Reported measurements

[experimental] I (273 K): heat capacity = 3.3 k_B per atom
[experimental] I (291 K): heat capacity = 3.2 k_B per atom